With r2SCAN+rVV10, we obtain for AsLa₃OP [P2₁/m] a ΔH_f of -2.23 eV/atom.